Q: What does rVV10 give for a sheet of rhombohedral graphite (C) (R-3m) (4 layers)?
A: The cleavage energy is 0.5 J/m².